N3WY (space group Pm) by r2SCAN → S_vib at 50 K 6.5 J/(mol K), S_vib at 100 K 24.5 J/(mol K), S_vib at 200 K 62.0 J/(mol K), S_vib at 298 K 95.0 J/(mol K), S_vib at 600 K 167.0 J/(mol K), S_vib at 1000 K 227.0 J/(mol K)
Ca2HfS4 (space group Cmmm) by r2SCAN → S_vib at 50 K 16.8 J/(mol K), S_vib at 100 K 58.8 J/(mol K), S_vib at 200 K 141.4 J/(mol K), S_vib at 298 K 202.3 J/(mol K), S_vib at 600 K 318.5 J/(mol K), S_vib at 1000 K 406.0 J/(mol K)
InPd8Y3 (space group R3m) by r2SCAN → E_hull 122 meV per atom, cohesion energy 4.72 eV/atom, DOS(EF) 0.60 per eV per atom, band-structure Sommerfeld coefficient γ_band 17.2 mJ/(mol K²), crystallographic density Dx 9.27 g cm⁻³
NbCoSi (space group F-43m) by PET-OMAD-S (machine-learned potential) → lowest optical-branch frequency at the BZ center (negative for an imaginary mode) 288.8 cm^-1, average linear CTE at room temperature 6.934 ×10⁻⁶ K⁻¹, average Grüneisen parameter at room temperature 1.656, isobaric heat capacity Cp at room temperature 65.88 J/(mol K), absolute entropy at 298.15 K 67.65 J/(mol K)
wurtzite AlN (space group P63mc) by r2SCAN, harmonic → upper bound over lower bound of the lowest forbidden phonon frequency range (DFT-r2SCAN, 1 if there is none) 1.07, zero-point energy (ZPE) calculated with r2SCAN 98.9 meV per atom, r2SCAN vibrational entropy at 298 K 19.8 J/(mol K) [experimental value: standard entropy 20.17 J/(mol K) (298.15 K)]
amorphous Ge42Te58 (at.%) by r2SCAN+rVV10 (remark: a learned potential made the glass) → S_vib(300 K) 5.56 k_B per atom, zero-point energy 20.4 meV per atom
CaN2Zn2 (space group P-3m1) by r2SCAN → S_vib at 50 K 6.0 J/(mol K), S_vib at 100 K 27.0 J/(mol K), S_vib at 200 K 74.0 J/(mol K), S_vib at 298 K 112.0 J/(mol K), S_vib at 600 K 191.0 J/(mol K), S_vib at 1000 K 252.5 J/(mol K)
Mg4Rh (space group Pbam) by r2SCAN → E_hull 105 meV per atom, cohesion energy 2.64 eV/atom, DOS(EF) 0.40 per eV per atom, band-structure Sommerfeld coefficient γ_band 4.70 mJ/(mol K²), crystallographic density Dx 3.30 g cm⁻³